Computed values

BaLaNiSe3 [Cmcm]; r2SCAN + spin-orbit coupling; Ni orbital magnetic moment (spin quantization axis along a) 0.036 Bohr magnetons; Ni orbital moment for magnetization along the c axis 0.046 Bohr magnetons
Ni2MnGa [I4/mmm, No. 139]; r2SCAN+rVV10; maximum atomic magnetic moment μ_max 3.60 Bohr magnetons; saturation magnetic polarisation Js 1.16 T; spin polarization ratio at the Fermi energy (absolute value) 2 %; energy of the lowest non-ferromagnetic order relative to the ferromagnetic state 60 meV per magnetic atom [observed: Ni2MnGa (14M martensite): saturation magnetisation 0.603 T (nominal composition); Ni2MnGa (Fm-3m): ordered moment 2.27 μB (for Mn, 230 K, Mn on Mn site)]
AlSb [F-43m], +0.8% biaxial strain in the (110) plane; WC; E_strained − E_unstrained 1.306 meV per atom; half-trace of the in-plane stress tensor (compression negative) 0.869 GPa
CuNi4O5 [P-1, No. 2]; r2SCAN+U; bulk modulus 204 GPa